Al3 Cr1 Ge2 Sc3 (space group P6̄2m)
functional: DFT-r2SCAN
zz component of the Ge electric-field-gradient tensor in its principal axis system: -5.13 ×10²¹ V/m²
asymmetry parameter η of the Ge EFG tensor: 0.04
Ge quadrupolar coupling magnitude: 24.3 MHz
highest-frequency Ge NQR line: 4.05 MHz

Al1 Ca2 Si2 (space group P4/mbm)
functional: DFT-r2SCAN
zz component of the Ca electric-field-gradient tensor in its principal axis system: 1.12 ×10²¹ V/m²
asymmetry parameter η of the Ca EFG tensor: 0.02
Ca quadrupolar coupling magnitude: 1.11 MHz
highest-frequency Ca NQR line: 0.237 MHz
zz component of the Al electric-field-gradient tensor in its principal axis system: -0.65 ×10²¹ V/m²
asymmetry parameter η of the Al EFG tensor: 0.00

C₃₂H₂₆N₂O₁₂ (space group P1̄)
functional: r2SCAN+rVV10
zz component of the N electric-field-gradient tensor in its principal axis system: -8.04 ×10²¹ V/m²
asymmetry parameter η of the N EFG tensor: 0.28
N quadrupolar coupling magnitude: 3.98 MHz
highest-frequency N NQR line: 3.26 MHz

Se4 Ti2 Zr1 (space group C2/m)
functional: DFT-r2SCAN
zz component of the Zr electric-field-gradient tensor in its principal axis system: -9.45 ×10²¹ V/m²
asymmetry parameter η of the Zr EFG tensor: 0.39
Zr quadrupolar coupling magnitude: 40.2 MHz
highest-frequency Zr NQR line: 11.7 MHz
zz component of the Ti electric-field-gradient tensor in its principal axis system: -2.62 ×10²¹ V/m²
asymmetry parameter η of the Ti EFG tensor: 0.32